First-principles data

crystal & symmetry & method & interband ε2 (3 eV) & interband ε2 (5 eV) \\
\hline
La2Ni4Sn3Ge & P-4m2 & r2SCAN & 9.2 & 8.4 \\